{"formula": "Zr6RuSn2", "sg": "P-62m", "xc": "DFT-r2SCAN", "bare conduction-electron plasma energy Ep [eV]": 3.67, "minimum unscreened plasma energy over polarizations [eV]": 2.33, "lowest plasmon excitation energy [eV]": 16.40, "Q_LSP (−ε′/ε″) at 633 nm": 0.01, "αs (opaque sample) [%]": 44, "T_vis of a 10 nm film [%]": 27}
{"formula": "MgZnGa14", "sg": "Cmmm", "xc": "DFT-r2SCAN", "bare conduction-electron plasma energy Ep [eV]": 9.26, "minimum unscreened plasma energy over polarizations [eV]": 8.73, "lowest plasmon excitation energy [eV]": 13.67, "Q_LSP (−ε′/ε″) at 633 nm": 3.1, "αs (opaque sample) [%]": 8, "T_vis of a 10 nm film [%]": 8}